First-principles data

crystal  symmetry  method  remark  result
SnGe9  Imm2  HSE12  -  cell volume 477.5 Å³; number of atoms in the cell 20
FeGaB  #63  DFT-r2SCAN  -  cell volume (156 atoms) 1766 Å³
manganese(II) carbonate  #13  DFT-r2SCAN  not the ground state  cell volume (10 atoms) 106.3 Å³
O'3-sodium nickelate  -  DFT-PBEsol  -  cell volume 78.26 Å³; number of atoms in the cell 8